{"compound": "α-gallium nitride", "system": "phosphorus substituting for nitrogen (P_N)", "method": "DFT (r2SCAN)", "(+/0) thermodynamic transition level above the valence band edge [eV]": -0.08}
{"compound": "SrMg2Bi2(0001)/SiO2(101) (P41212) interface", "method": "r2SCAN+rVV10 with HSE06 band edges", "valence band offset of SrMg2Bi2 with respect to SiO2 [eV]": 5.10, "conduction band offset of SrMg2Bi2 with respect to SiO2 [eV]": -1.89}
{"compound": "Cd2ZnTe3", "space_group": "Cc", "method": "r2SCAN+rVV10", "volume per atom [Å3/atom]": 32}
{"compound": "hexagonal AsBa", "space_group": "P-62m, #189", "method": "r2SCAN+rVV10", "K0 [GPa]": 38}
{"compound": "monoclinic La6Sb2SnTe3", "space_group": "C2/m, #12", "system": "121Sb nuclear gamma resonance (NGR) spectrum", "method": "r2SCAN+rVV10", "isomer shift (IS) at the Sb site relative to InSb [mm/s]": 1.19, "e²qQ for Sb [mm/s]": -0.80, "Vzz at the Sb nucleus [×10²¹ V/m²]": 1.82, "η of the EFG at Sb": 0.32}
{"compound": "triclinic C28H12F4N4O2S2", "space_group": "P-1, #2", "method": "r2SCAN+rVV10", "K0 [GPa]": 14}
{"compound": "NaBiSe2", "space_group": "R-3m", "method": "DFT (r2SCAN)", "electronic dielectric permittivity εel (r2SCAN meta-GGA)": 9.29}
{"compound": "Zr2CrPt", "space_group": "P4/mmm", "method": "DFT (r2SCAN)", "average Bader volume per Zr atom [Å^3]": 14.6, "average Bader volume per Cr atom [Å^3]": 17.9, "average Bader volume per Pt atom [Å^3]": 24.1}
{"compound": "monoclinic CLiO7PSn", "space_group": "P21/m, #11", "method": "DFT (r2SCAN)", "Vzz at the C nucleus [×10²¹ V/m²]": 2.62, "η of the EFG at C": 0.72, "Vzz at the P nucleus [×10²¹ V/m²]": -0.38, "η of the EFG at P": 0.97}
{"compound": "monoclinic copper(III) fluoride", "space_group": "C2/m, #12", "system": "+3% shear strain between [010] and [001]", "method": "rev-vdW-DF2", "photon energy at which the absorption coefficient reaches 10 μm⁻¹ [eV]": 1.630, "reflectance at 589 nm [%]": 23.70, "n(589 nm)": 2.598, "589 nm extinction coefficient": 0.821, "n(193 nm)": 1.045, "193 nm extinction coefficient": 0.000}
{"compound": "rhombohedral Ce6O12Pa", "space_group": "R-3, #148", "method": "r2SCAN+U", "μ_Ce [Bohr magnetons]": 0.78}
{"compound": "BaNiN", "space_group": "Pnma", "method": "DFT (r2SCAN)", "44 component of the elastic stiffness tensor in Voigt notation [GPa]": 31.0, "55 component of the elastic stiffness tensor in Voigt notation [GPa]": 28.6, "66 component of the elastic stiffness tensor in Voigt notation [GPa]": 27.5}
{"compound": "antiperovskite Mg3AsN", "space_group": "Pm-3m", "method": "DFT (r2SCAN)", "formation energy per atom [eV per atom]": -0.9}
{"compound": "tetragonal GaPt3", "space_group": "I4/mcm, #140", "method": "DFT (r2SCAN)", "11 component of the elastic stiffness tensor in Voigt notation [GPa]": 335, "12 component of the elastic stiffness tensor in Voigt notation [GPa]": 157, "13 component of the elastic stiffness tensor in Voigt notation [GPa]": 202, "33 component of the elastic stiffness tensor in Voigt notation [GPa]": 311, "44 component of the elastic stiffness tensor in Voigt notation [GPa]": 79.0, "66 component of the elastic stiffness tensor in Voigt notation [GPa]": 37.0}
{"compound": "Ca2Ga7Ge", "space_group": "P-4m2", "method": "DFT (r2SCAN)", "magnetization M [μ_B/atom]": 0.0}
{"compound": "orthorhombic Al4LaRh", "space_group": "Pmma, #51", "method": "DFT (r2SCAN)", "formation energy per atom [eV per atom]": -0.7}
{"compound": "monoclinic Br8Ga2Sr", "space_group": "C2/m, #12", "method": "r2SCAN+rVV10", "energy separation between the two highest valence bands [eV]": 0.00}
{"compound": "tetragonal ClI5Rb2Th", "space_group": "I4mm, #107", "method": "r2SCAN+rVV10", "formation energy relative to the convex hull [meV atom⁻¹]": 42, "E_coh [eV per atom]": 3.54, "density ρ [g/cc]": 4.48, "ΔHf (incl. SOC) [eV per atom]": -1.690}
{"compound": "monoclinic Ba2Ca7Sr3", "space_group": "P2/m, #10", "method": "DFT (r2SCAN)", "μ0M [T]": 0.012, "spin polarization of the density of states at the Fermi level [%]": 11}
{"compound": "monoclinic Cd2Mg2Se3Te", "space_group": "C2, #5", "system": "selenium vacancy (V_Se), site 4c at 0.25 0.24 0.26, in the growth that favours it most", "method": "r2SCAN+rVV10 with HSE06 band edges", "remark": "further charges may be stable", "formation energy (charge +2, Fermi level at VBM) [eV]": -0.44, "formation energy (charge 0, Fermi level at VBM) [eV]": 2.02}
{"compound": "orthorhombic MnPW", "space_group": "Pnma, #62", "method": "DFT (r2SCAN)", "Drude plasma energy ħΩ_p [eV]": 2.70, "vF,rms [×10⁵ m/s]": 2.95, "product of electrical resistivity ρ and carrier mean free path λ [×10⁻¹⁶ Ω m²]": 21.3, "minimum plasma frequency [eV]": 2.14, "largest principal plasma frequency [eV]": 2.95, "ρλ product along the best axis [×10⁻¹⁶ Ω m²]": 18.1}
{"compound": "orthorhombic dicesium disulfide", "space_group": "Immm, #71", "method": "r2SCAN+rVV10 shifted to the HSE06 gap", "direct optical absorption onset E_onset at 1 μm⁻¹ [eV]": 3.14, "computed absorption edge offset above Eg [eV]": 0.44, "direct optical absorption onset E_onset at 10 μm⁻¹ [eV]": 4.19, "coefficient of direct absorption for 589 nm light [per μm]": 0.00, "limiting efficiency of a 0.5-micrometre-thick solar cell based on the direct absorption spectrum [%]": 2.9}
{"compound": "orthorhombic CuO4Os", "space_group": "Cmmm, #65", "method": "hybrid DFT (HSE06)", "volume per atom [Å3/atom]": 11}
{"compound": "cubic Ba4Nb3O12V", "space_group": "Im-3m, #229", "method": "r2SCAN+U", "K0 [GPa]": 159}
{"compound": "monoclinic Pu2Rb3Te6Tl", "space_group": "C2/m, #12", "method": "r2SCAN+rVV10", "average net Bader charge per Rb atom [e]": 0.78, "average net Bader charge per Tl atom [e]": 0.44, "average net Bader charge per Pu atom [e]": 1.64, "average net Bader charge per Te atom [e]": -1.01}
{"compound": "rhombohedral As2Co2O8Sr", "space_group": "R-3, #148", "method": "r2SCAN+U", "me* [m₀]": 0.41}
{"compound": "monoclinic Au4PdSc", "space_group": "C2/m, #12", "system": "(010) facet, 4.3 Å film", "method": "v2-sregTM", "work function [eV]": 5.0}
{"compound": "monoclinic Ag2Al3Zn2", "space_group": "P21/c, #14", "method": "DFT (r2SCAN)", "Ag 4d PDOS at EF (states/eV/Ag atom)": 0.051, "Zn 3d PDOS at EF (states/eV/Zn atom)": 0.009, "Al 3p PDOS at EF (states/eV/Al atom)": 0.29}
{"compound": "monoclinic Bi3LuO6", "space_group": "P2/c, #13", "system": "(110) facet", "method": "DFT (r2SCAN)", "specific surface energy [J/m^2]": 0.5}
{"compound": "monoclinic Al5Ca4FeH2O26Si6", "space_group": "Pm, #6", "method": "HSE06, on the structure from r2SCAN+U, of the electrons alone, at long wavelengths", "birefringence magnitude": 0.008, "real part of the refractive index": 1.714}
{"compound": "orthorhombic AlGaNiPt2Ti", "space_group": "Pmm2, #25", "system": "Pmm2 order with 0% unlike pairs", "method": "r2SCAN+rVV10", "remark": "doubtful: it includes the strain energy of another functional's geometry", "formation energy per atom [eV per atom]": -0.7}
{"compound": "orthorhombic InPd2Y2", "space_group": "Immm, #71", "method": "DFT (r2SCAN)", "Drude plasma energy ħΩ_p [eV]": 4.09, "vF,rms [×10⁵ m/s]": 5.00, "product of electrical resistivity ρ and carrier mean free path λ [×10⁻¹⁶ Ω m²]": 15.7, "minimum plasma frequency [eV]": 2.70, "largest principal plasma frequency [eV]": 4.98, "ρλ product along the best axis [×10⁻¹⁶ Ω m²]": 11.8}